Compound  Symmetry  observed  Functional  ε∞ (r2SCAN)
beta-Sr2SiO4  P21/c  -  DFT-r2SCAN  3.07
HfLi2N4W  Pc, monoclinic  -  DFT-r2SCAN  6.25
zincblende GaN  F-43m, cubic  electronic permittivity 5.35 (zinc blende, single crystal, 300 K)  DFT-r2SCAN  5.47
Sr3(AsO4)2  R-3m  -  DFT-r2SCAN  3.13